DFT results

Formula; Space group; Case; Theory; Calculated band gap [eV]
TiHf2SSe5; No. 8; -; HSE06+D3(BJ); 0.5
KRbNaBiF6; F-43m; -; r2SCAN+D3(BJ); 5.4
Pd5PtSn8; P2/m; +3.6% shear strain between [001] and [010]; OFR2; 0.0
PtSnHfSe6; No. 146; pressure: 4 GPa; HSE06+D3; 0.9
Sr3AgF7; Cmcm; -; HSE06; 4.3
KTlHgCl4; P21/m; -; r2SCAN+rVV10; 3.2
Hg4MgO5; No. 87; -; LDA; 0.0
Zn4CdS3Te2; No. 160; pressure: 4 GPa; HSE06; 1.4